Calculated properties

| crystal | space group | method | result |
|---|---|---|---|
| AuHgTlTe<sub>2</sub> | P2/c, no. 13 | r2SCAN+rVV10 | interband ε2 (3 eV) 15; interband ε2 (5 eV) 7.6 |
| Al<sub>2</sub>Ni<sub>2</sub>La | P4/nmm, no. 129 | r²SCAN | interband ε2 (3 eV) 9.3; interband ε2 (5 eV) 7.2 |
| RhCaSi<sub>3</sub> | I4mm, no. 107 | r²SCAN | interband ε2 (3 eV) 12; interband ε2 (5 eV) 7.9 |
| Y<sub>6</sub>Ge<sub>2</sub>As<sub>3</sub>Se | C2/m, no. 12 | r²SCAN | interband ε2 (3 eV) 8.5; interband ε2 (5 eV) 8.6 |
| SnInPd<sub>2</sub> | Pmmn, no. 59 | r²SCAN | interband ε2 (0.5 eV) 54; interband ε2 (0.75 eV) 36; interband ε2 (1 eV) 26; interband ε2 (1.25 eV) 13; interband ε2 (1.5 eV) 8.1; interband ε2 (2 eV) 5.5 |
| Y<sub>6</sub>Sb<sub>5</sub>Te | C2/m, no. 12 | r2SCAN+rVV10 | interband ε2 (3 eV) 10; interband ε2 (5 eV) 11 |
| ZnRh<sub>2</sub>Ti | P4/mmm, no. 123 | r²SCAN | interband ε2 (0.5 eV) 23; interband ε2 (0.75 eV) 37; interband ε2 (1 eV) 38; interband ε2 (1.25 eV) 33; interband ε2 (1.5 eV) 29; interband ε2 (2 eV) 28 |
| RhNiBaSb<sub>2</sub> | I-4m2, no. 119 | r²SCAN | interband ε2 (3 eV) 5.9; interband ε2 (5 eV) 7.0 |
| AuY<sub>4</sub>S<sub>3</sub> | Cmmm, no. 65 | r²SCAN | interband ε2 (0.5 eV) 39; interband ε2 (0.75 eV) 30; interband ε2 (1 eV) 25; interband ε2 (1.25 eV) 17; interband ε2 (1.5 eV) 14; interband ε2 (2 eV) 10 |
| TlKTe<sub>5</sub> | Cm, no. 8 | r2SCAN+rVV10 | interband ε2 (0.5 eV) 1.2; interband ε2 (0.75 eV) 16; interband ε2 (1 eV) 17; interband ε2 (1.25 eV) 12; interband ε2 (1.5 eV) 13; interband ε2 (2 eV) 22 |
| Mg2RhGe | P63/mmc | r²SCAN | interband ε2 (0.5 eV) 8.1; interband ε2 (0.75 eV) 24; interband ε2 (1 eV) 20; interband ε2 (1.25 eV) 16; interband ε2 (1.5 eV) 13; interband ε2 (2 eV) 15 |
| Ga<sub>6</sub>ZnRh<sub>5</sub> | Immm, no. 71 | r²SCAN | interband ε2 (0.5 eV) 68; interband ε2 (0.75 eV) 32; interband ε2 (1 eV) 28; interband ε2 (1.25 eV) 18; interband ε2 (1.5 eV) 15; interband ε2 (2 eV) 12 |
| Pt<sub>2</sub>Nb<sub>3</sub>Ti<sub>4</sub> | P-3m1, no. 164 | r²SCAN | interband ε2 (3 eV) 16; interband ε2 (5 eV) 11 |
| Ba2Cu3AgSb4 | P-4m2 | r2SCAN+rVV10 | interband ε2 (0.5 eV) 39; interband ε2 (0.75 eV) 21; interband ε2 (1 eV) 12; interband ε2 (1.25 eV) 6.6; interband ε2 (1.5 eV) 5.1; interband ε2 (2 eV) 8.2 |
| Be<sub>26</sub>ULa | F432, no. 209 | r²SCAN | interband ε2 (0.5 eV) 85; interband ε2 (0.75 eV) 39; interband ε2 (1 eV) 20; interband ε2 (1.25 eV) 18; interband ε2 (1.5 eV) 17; interband ε2 (2 eV) 16 |
| Pt<sub>3</sub>LaGe | Cmcm, no. 63 | r²SCAN | interband ε2 (3 eV) 15; interband ε2 (5 eV) 7.4 |
| Rh<sub>2</sub>ScY | P4/mmm, no. 123 | r²SCAN | interband ε2 (3 eV) 7.4; interband ε2 (5 eV) 11 |
| Ta3O2 | Aem2 | r²SCAN | interband ε2 (0.5 eV) 14; interband ε2 (0.75 eV) 10; interband ε2 (1 eV) 12; interband ε2 (1.25 eV) 15; interband ε2 (1.5 eV) 19; interband ε2 (2 eV) 23 |
| BiSb | Pmma, no. 51 | r2SCAN+rVV10 | interband ε2 (0.5 eV) 120; interband ε2 (0.75 eV) 84; interband ε2 (1 eV) 68; interband ε2 (1.25 eV) 50; interband ε2 (1.5 eV) 46; interband ε2 (2 eV) 43 |
| Sr2Au4GaSi3 | P-4m2 | r²SCAN | interband ε2 (0.5 eV) 45; interband ε2 (0.75 eV) 32; interband ε2 (1 eV) 21; interband ε2 (1.25 eV) 16; interband ε2 (1.5 eV) 15; interband ε2 (2 eV) 13 |
| MgPd4Ga3 | R3 | r²SCAN | interband ε2 (0.5 eV) 71; interband ε2 (0.75 eV) 42; interband ε2 (1 eV) 22; interband ε2 (1.25 eV) 18; interband ε2 (1.5 eV) 18; interband ε2 (2 eV) 19 |
| Cu2GeS3 | Imm2 | r²SCAN | interband ε2 (3 eV) 5.0; interband ε2 (5 eV) 6.5 |
| Ru<sub>3</sub>V<sub>2</sub>Mg | P4/mmm, no. 123 | r²SCAN | interband ε2 (0.5 eV) 25; interband ε2 (0.75 eV) 38; interband ε2 (1 eV) 44; interband ε2 (1.25 eV) 39; interband ε2 (1.5 eV) 37; interband ε2 (2 eV) 52 |
| SrPdGa11 | C2/m | r²SCAN | interband ε2 (3 eV) 14; interband ε2 (5 eV) 3.8 |